Simulation summary

[SOGGA] CuLi₃ [No. 25]: volume of the unit cell = 58.12 Å³, number of formula units Z = 1
[WC] BaCu2Se2 [I4/mmm]: cell volume (10 atoms) = 208.8 Å³, volume per atom = 20.88 Å³
[r2SCAN+rVV10] HfLiSe₂ [No. 166]: conventional cell volume (hexagonal axes, 12 atoms) = 234.2 Å³
[DFT (PBEsol)] Ti2Cr2CN3 [Cmm2]: volume of the unit cell (16 atoms) = 142.5 Å³
[r2SCAN meta-GGA] Ag [No. 225]: unit-cell volume (4 atoms) = 69.21 Å³
[MS2] ordered CdSe₀.₅Te₀.₅ [No. 156]: unit cell volume (4 atoms) = 126.2 Å³
[r2SCAN meta-GGA] Ga₂CoY₆ [No. 189]: unit cell volume (9 atoms) = 231.6 Å³
[DFT (PBEsol)] SmMn2Sn2 [I4/mmm]: unit cell volume = 217.1 Å³, number of atoms in the cell = 10
[r2SCAN meta-GGA] TaRuPt [I4mm]: cell volume (6 atoms) = 95.34 Å³
[r2SCAN meta-GGA] AlInTe₃ [No. 9]: cell volume = 701.2 Å³, number of formula units Z = 4
[r2SCAN+U] MgMn(BO3)2 [R-3]: cell volume V (hexagonal axes) = 261.9 Å³, number of formula units Z = 3
[LAK] Rb3P [P63/mmc]: unit cell volume (8 atoms) = 318.3 Å³
[HSE06 hybrid DFT] CoBaS₂ [No. 63]: unit cell volume = 390.6 Å³, number of atoms in the cell = 16, volume per atom = 24.41 Å³
[PET-OMAD-S (machine-learned potential)] In₅PSb₄ [No. 160]: volume of the unit cell (hexagonal axes) = 979.3 Å³, number of formula units Z = 3
[PET-MAD-S 1.6 (machine-learned potential)] Ge₂BiSbSe₅ [No. 8]: volume of the conventional unit cell (Z = 2) = 505.7 Å³
[r2SCAN+rVV10] Zr₆CrRb₈Br₂₀ [No. 225]: volume of the conventional unit cell = 4598 Å³, number of atoms in the cell = 140